DFT results

With r2SCAN+rVV10, we obtain for Y2InSe in Cmcm a magnetic moment of 0.00 μB per formula unit.
Calculations on La3PdO6 in R-3 with r2SCAN meta-GGA yield a magnetic moment of 0.00 μB per formula unit.
Calculations on Bi2Mg8Te5 in P3m1 with r2SCAN+rVV10 yield a magnetic moment of 0.00 μB per formula unit.
With BEEF-vdW, we obtain for PtFe6Ni7 in P4/mmm (remark: another spin order may be lower) a magnetic moment of 20.22 μB per formula unit.
Calculations on Mg3HfO5 in Pmma with r2SCAN meta-GGA yield a magnetic moment of 0.00 μB per formula unit.
Calculations on CaBiS2F in P4/nmm with HSE06+D3 yield a magnetic moment of 0.00 μB per formula unit.
With DFT (PBEsol), we obtain for Ti3NbC2N2 in Pmm2 a magnetic moment of 0.43 μB per formula unit.
Calculations on Rb2KNaCa4I12 in C2/m with r2SCAN+rVV10 yield a magnetic moment of 0.00 μB per formula unit.
With r2SCAN+rVV10, we obtain for Sr3Pu2HfAs6 in C2/m a magnetic moment of 0.00 μB per formula unit.
With rVV10, we obtain for cobalt carbonate in R-3c (remark: in its own antiferromagnetic order) a magnetic moment of 0.00 μB per formula unit.
With r2SCAN+rVV10, we obtain for YCrCl6 in R3 a magnetic moment of 3.00 μB per formula unit.
Calculations on NbTeSe in P3m1 with r2SCAN+D4 yield a magnetic moment of 0.00 μB per formula unit.
With r2SCAN+rVV10, we obtain for WTeO6 in R-3 a magnetic moment of 0.00 μB per formula unit.
Calculations on InF3 in R-3c with r2SCAN+rVV10 yield a magnetic moment of 0.00 μB per formula unit.
With TPSS, we obtain for chromium(II) iodide in P2_1 a magnetic moment of 0.00 μB per formula unit.
Calculations on CaYFe2O6 in P2_1/m with r2SCAN+U yield a magnetic moment of 0.00 μB per formula unit.